crystal & space group & measured & functional & result \\
\hline
YRu2Si2 & I4/mmm & - & PBEsol & lowest optical phonon frequency at Γ (imaginary shown as negative) 142.3 cm⁻¹; average linear CTE at 300 K 6.635 ppm/°C; Gruneisen gamma at 300 K 1.433; C$_p$ at 300 K 112.20 J/(mol K); S(298.15 K) 132.25 J/(mol K) \\
Ca$_2$SiO$_4$ (dicalcium silicate) & P2$_1$/c & Ca2SiO4 (phase not stated): heat capacity 128.8 J/(mol K) (single crystal, 298 K) & a learned potential, harmonic, at constant volume, on a structure that the potential relaxed and DFT didn't & harmonic vibrational heat capacity at T = 298 K using a machine-learning force field (MLFF) 125.3 J/(mol K) \\
BiBaK$_3$Te & P$\bar{6}$m2 & - & a learned potential, quasi-harmonic to first order, at constant pressure, on a structure that the potential relaxed and DFT didn't & C$_p$ at 300 K (MLIP) 157.2 J/(mol K) \\
AlB2-type vanadium diboride (VB2) & - & standard entropy 30.12 J/(mol K) (298.15 K) & PBE & S(298.15 K) 31.92 J/(mol K) \\